Calculated properties

* Ag2BeSiS4 (I-4, No. 82), (100) slab: RPBE adsorption energy of atomic carbon at the GGA-RPBE level 3.75 eV
* NiPbGe (nickel lead germanide) (Cmcm, No. 63), (010) slab: RPBE adsorption energy of atomic carbon at the GGA-RPBE level 3.99 eV, RPBE adsorption energy of CH3 1.34 eV, RPBE-calculated ΔE_ads(C) − ΔE_ads(CH3) 2.65 eV